Simulation summary

Pd<sub>2</sub>Ni<sub>2</sub>TiZrHfAs<sub>4</sub> [Pm, No. 6] by DFT (r2SCAN) → mean Bader charge (Hf) 1.75 e, mean Bader charge (Zr) 1.66 e, mean Bader charge (Ti) 1.41 e, mean Bader charge (Ni) -0.13 e, mean Bader charge (Pd) -0.48 e, mean Bader charge (As) -0.90 e
C8H11Cl2CuN2 [P-1] by r2SCAN+rVV10 → mean Bader charge (N) -1.31 e, mean Bader charge (H) 0.16 e, mean Bader charge (Cu) 0.72 e, mean Bader charge (C) 0.19 e, mean Bader charge (Cl) -0.70 e
NpPS<sub>4</sub> [I4<sub>1</sub>/acd, No. 142] by DFT (r2SCAN) → mean Bader charge (Np) 1.95 e, mean Bader charge (P) 1.63 e, mean Bader charge (S) -0.89 e
CoMgLa<sub>2</sub>Sb [P4/mmm, No. 123] by r2SCAN+rVV10 → mean Bader charge (La) 1.16 e, mean Bader charge (Mg) 1.40 e, mean Bader charge (Co) -1.98 e, mean Bader charge (Sb) -1.73 e
IrBa<sub>3</sub>C<sub>4</sub> [C2/m, No. 12] by DFT (r2SCAN) → mean Bader charge (Ba) 1.33 e, mean Bader charge (Ir) -0.63 e, mean Bader charge (C) -0.84 e
Fr2GeSe4 [C2/m] by r2SCAN+rVV10 → mean Bader charge (Fr) 0.81 e, mean Bader charge (Ge) 1.02 e, mean Bader charge (Se) -0.66 e
Ca<sub>3</sub>TeSe<sub>2</sub> [Immm, No. 71] by r2SCAN+rVV10 → mean Bader charge (Ca) 1.49 e, mean Bader charge (Te) -1.45 e, mean Bader charge (Se) -1.51 e
Ni2Pt [C2/m] by DFT (r2SCAN) → mean Bader charge (Ni) 0.23 e, mean Bader charge (Pt) -0.46 e
Os<sub>2</sub>Sr<sub>3</sub>O<sub>9</sub> [R-3m, No. 166] by DFT (r2SCAN) → mean Bader charge (Sr) 1.66 e, mean Bader charge (Os) 2.51 e, mean Bader charge (O) -1.11 e
Ca2IrCu [Amm2] by DFT (r2SCAN) → mean Bader charge (Ca) 1.32 e, mean Bader charge (Ir) -1.85 e, mean Bader charge (Cu) -0.80 e
Al<sub>3</sub>Pt<sub>4</sub>Y<sub>2</sub> [Cmce, No. 64] by DFT (r2SCAN) → mean Bader charge (Y) 1.80 e, mean Bader charge (Pt) -2.32 e, mean Bader charge (Al) 1.89 e
HgBiCsCl<sub>6</sub> [P312, No. 149] by r2SCAN+rVV10 → mean Bader charge (Cs) 0.90 e, mean Bader charge (Bi) 1.76 e, mean Bader charge (Hg) 0.97 e, mean Bader charge (Cl) -0.61 e
CaBa<sub>2</sub>Sb<sub>2</sub> [P2<sub>1</sub>/c, No. 14] by r2SCAN+rVV10 → mean Bader charge (Ba) 1.31 e, mean Bader charge (Ca) 1.34 e, mean Bader charge (Sb) -1.98 e
Na₃CoMn₃S₈ [#166] by DFT (r2SCAN) → mean Bader charge (Na) 0.85 e, mean Bader charge (Co) 0.86 e, mean Bader charge (Mn) 1.36 e, mean Bader charge (S) -0.94 e
RbKBeI4 [P21/m] by r2SCAN+rVV10 → mean Bader charge (Rb) 0.85 e, mean Bader charge (K) 0.84 e, mean Bader charge (Be) 1.62 e, mean Bader charge (I) -0.83 e
Ti6TaIn3 [P21/m] by DFT (r2SCAN) → mean Bader charge (Ti) 0.79 e, mean Bader charge (Ta) -1.27 e, mean Bader charge (In) -1.15 e